Compound; Space group; System; Functional; Remark; Result
Ba2Ni4InSn intermetallic; P-3m1; 119Sn nuclear gamma resonance (NGR) spectrum; r2SCAN; -; "Sn IS vs. CaSnO3 or SnO2 1.56 mm/s; quadrupole splitting ΔEQ of Sn -1.59 mm/s; Sn-site Vzz 19.2 ×10²¹ V/m²; η of the EFG at Sn 0.00"
K2RhS2; Immm; -; HSE06; -; computed E_gap 1.36 eV
potassium barium iodide (K5BaI6); C2/m; -; r2SCAN+rVV10; -; density of states at the Fermi level 0.44 per eV per atom
amorphous yttrium-oxygen (40 at.% Y and 60 at.% O); -; Mo_Y; HSE06; "this method missed its lab check; a learned potential made the glass"; standard deviation of the vertical -1 → 0 trap level above the valence band edge, taken over sites 0.56 eV
Rb2CuV2O4(PO4)2; P2_1/c; at 300 K; r2SCAN; -; frequency at which the normalised accumulated lattice thermal conductivity for 100 nm crystallites reaches 90% 377 cm⁻¹
scandium titanium nitride (ScTiN); P-6m2; -; r2SCAN; -; "phonon resistivity ρph perpendicular to c at T = 300 K 30.29 micro-ohm cm; ρc (phonon-limited, 300 K) 36.25 micro-ohm cm; dimensionless electron–phonon coupling λel-ph 0.159; average distance an electron travels between collisions at 300 K 10.03 nm"
Na2CeS3; C2/m; -; r2SCAN; -; "average phonon frequency of the Na atoms 146 cm⁻¹; average phonon frequency of the Ce atoms 129 cm⁻¹; average phonon frequency of the S atoms 201 cm⁻¹"
BaZn3(BO3)2F2; P-3; -; r2SCAN; -; CBM effective mass 0.46 m₀
amorphous Si41H32C27 at 2.045 g/cm³; -; -; r2SCAN+rVV10; "a learned potential made the glass; the alloy has partly unmixed"; "harmonic phonon specific heat at 100 K 0.237 J/g·K; harmonic phonon specific heat at 150 K 0.419 J/g·K; harmonic phonon specific heat at 200 K 0.590 J/g·K; harmonic phonon specific heat at 250 K 0.741 J/g·K; harmonic phonon specific heat at 300 K 0.868 J/g·K; harmonic phonon specific heat at 400 K 1.06 J/g·K"
Zr4SnC2Se; P-6m2; -; r2SCAN; -; "unit cell dimension a 3.431 Å; lattice constant c 13.61 Å; density 7.024 g/cc; average nearest-neighbour interatomic distance 2.483 Å"
praseodymium aluminum oxide (PrAlO3); R-3c; -; r2SCAN; -; "magnitude of e²qQ/h at the O site 1.30 MHz; highest pure quadrupole resonance frequency of oxygen 0.377 MHz"
R3m RbIO3(11-20) on P63/mmc MoTe2(0001); -; -; r2SCAN+rVV10; -; "work of separation (WoS) 0.276 J m⁻²; minimum interfacial distance 3.12 Å; interface dipole (ID) -0.0237 eV"
InTa2Se2S2; Imm2; -; r2SCAN; -; bulk elastic modulus 49 GPa
amorphous tantalum-oxygen (28.6 at.% Ta and 71.4 at.% O); -; Pt_Ta, mean over sites; HSE06; "this method failed its lab check; a learned potential made the glass"; "(3-/4-) defect level above the top of the valence band 4.35 eV; (3-/4-) defect level below the bottom of the conduction band 0.53 eV; (-/3-) defect level above the top of the valence band 2.93 eV; (-/3-) defect level below the bottom of the conduction band 1.96 eV"
niobium tungsten oxide (NbW3O8); Fmmm; -; r2SCAN+U; -; V/N 11.8 Å³ per atom
zinc-blende SiGe; F-43m; P on Ge's site next to Sn on Ge's site, an ordered alloy; HSE06; "P_Ge–Sn_Ge(+1) can rearrange into a lower defect; Sn_Ge(0) can rearrange into a lower defect"; binding energy (energy released on pairing) for P_Ge^{+} + Sn_Ge^{0} ⇌ (P_Ge–Sn_Ge)^{+} 0.02 eV